compound & space group & theory & result \\
\hline
layered lithium cobalt dioxide & R-3m, rhombohedral & r2SCAN & cell volume (hexagonal axes, 12 atoms) 95.28 Å³; volume per atom 7.940 Å³ \\
hexagonal Hf$_{5}$Hg$_{4}$N$_{4}$ & P6$_{3}$/mmc, hexagonal & r2SCAN & cell volume 403.3 Å³; number of formula units Z 2 \\
Cs2NaAsBr6 & Fm-3m & SevenNet-0 (machine-learned potential) & cell volume 1451 Å³; number of atoms in the cell 40 \\
Sn2F3Br & Cmcm & PET-MAD-S 1.6 (machine-learned potential) & cell volume 511.0 Å³; number of formula units Z 4 \\
rhombohedral CdZnC$_{2}$O$_{6}$ & R-3, rhombohedral & PBEsol+D3(BJ) & cell volume (hexagonal axes) 306.9 Å³; number of formula units Z 3 \\
monoclinic Zn$_{2}$Mg$_{2}$PBr$_{5}$ & P2$_{1}$/m, monoclinic & r2SCAN & cell volume (20 atoms) 502.2 Å³ \\
tetragonal WRb$_{2}$ClI$_{5}$ & I4mm, tetragonal & PBEsol & cell volume (Z = 2) 666.4 Å³ \\
monoclinic lanthanum(III) phosphate (LaPO$_{4}$) & P2$_{1}$/c, monoclinic & AM05 & cell volume (24 atoms) 306.7 Å³; volume per atom 12.78 Å³ \\
pilsenite (Bi4Te3) & R-3m & GFN1-xTB (tight binding) & cell volume (hexagonal axes) 659.5 Å³; number of formula units Z 3; volume per atom 31.41 Å³ \\
tetragonal Ga$_{2}$SbSe$_{4}$ & I4/m, tetragonal & PET-OMAD-S (machine-learned potential) & cell volume (Z = 2) 351.1 Å³ \\
YCu4Ag & F-43m & optB86b-vdW & cell volume 357.8 Å³; number of formula units Z 4; volume per atom 14.91 Å³ \\
monoclinic VTiTa$_{2}$Si$_{8}$ & Cm, monoclinic & PET-MAD-S 1.6 (machine-learned potential) & cell volume (24 atoms) 336.7 Å³ \\
monoclinic SnAu$_{6}$CuSr$_{2}$ & C2/m, monoclinic & r2SCAN & cell volume 476.2 Å³; number of formula units Z 2 \\
monoclinic GaCuLa$_{4}$O$_{8}$ & C2/m, monoclinic & PBEsol & cell volume (Z = 2) 385.1 Å³ \\
rhombohedral GaIn$_{4}$As$_{2}$P$_{3}$ & R3m, rhombohedral & HISS & cell volume (hexagonal axes) 755.2 Å³; number of formula units Z 3 \\
monoclinic TlNa$_{2}$KBrCl$_{3}$ & Pm, monoclinic & SevenNet-0 (machine-learned potential) & cell volume 233.0 Å³; number of atoms in the cell 8 \\